Ir2PtNi in Cmcm, no. 63 by PBEsol → unit cell volume 216.0 Å³, number of formula units Z 4
CsSrF3 in R-3c, no. 167 by PBE → unit cell volume (hexagonal axes, Z = 6) 675.4 Å³
AgSn4As3 in P-43m, no. 215 by r²SCAN+rVV10 → unit cell volume (Z = 1) 241.0 Å³
CoZn3 in I4/mmm by r2SCAN → unit cell volume (8 atoms) 101.7 Å³
sulvanite-type Cu3NbTe4 by r²SCAN+rVV10 → unit cell volume (Z = 1) 206.0 Å³
InCu3O2 in R-3m, no. 166 by MACE-MPA-0 (machine-learned potential) → unit cell volume (hexagonal axes, Z = 3) 287.8 Å³
Pb2ZrHfO6 in Pmm2, no. 25 by PBE → unit cell volume 147.8 Å³, number of formula units Z 1, volume per atom 14.78 Å³
GeSi3C3Sn in Pm by PBE → unit cell volume (Z = 2) 229.0 Å³
LiBe2CrO4 in R3m, no. 160 by r²SCAN+U → unit cell volume (hexagonal axes, Z = 3) 187.2 Å³
Ga2Al3As4P in R3m, no. 160 by r2SCAN → unit cell volume (hexagonal axes) 670.2 Å³, number of formula units Z 3, volume per atom 22.34 Å³
Cs5Rb3Pt4 in Pm, no. 6 by r2SCAN → unit cell volume 460.9 Å³, number of formula units Z 1
CaY2S4 in Cmcm, no. 63 by r2SCAN → unit cell volume 666.7 Å³, number of atoms in the cell 28
SnBiSbSe4 in R3m, no. 160 by rVV10 → unit cell volume (hexagonal axes) 607.2 Å³, number of atoms in the cell 21
Rb3TaO8 in I-42m, no. 121 by PBEsol → unit cell volume 397.2 Å³, number of atoms in the cell 24
FePd2Ni5 in I4/mmm, no. 139 by MACE-MPA-0 (machine-learned potential) → unit cell volume (16 atoms) 196.7 Å³
Li2AgAuS2 in C2/m, no. 12 by r²SCAN+D3(BJ)-ATM → unit cell volume (Z = 2) 223.6 Å³, volume per atom 18.63 Å³
CdIn4Sb4Se in R3m, no. 160 by r²SCAN+rVV10 → unit cell volume (hexagonal axes, Z = 3) 1008 Å³, volume per atom 33.60 Å³
Ni2RuRh in Cm, no. 8 by r2SCAN → unit cell volume 96.88 Å³, number of formula units Z 2, volume per atom 12.11 Å³
HfP2 in P6/mmm, no. 191 by PBEsol → unit cell volume 47.03 Å³, number of formula units Z 1, volume per atom 15.68 Å³
GaAl3P2As2 in Pmm2 by r2SCAN → unit cell volume (8 atoms) 172.8 Å³
CsKAs2O4 in C2 by PBEsol → unit cell volume 321.1 Å³, number of atoms in the cell 16, volume per atom 20.07 Å³
TiMoP in P-62m by r2SCAN → unit cell volume (Z = 3) 128.4 Å³, volume per atom 14.27 Å³
antiperovskite Li3OCl by r2SCAN → unit cell volume 57.05 Å³, number of atoms in the cell 5
RhPd2Sn in P4/mmm, no. 123 by HSE06 → unit cell volume (Z = 1) 62.34 Å³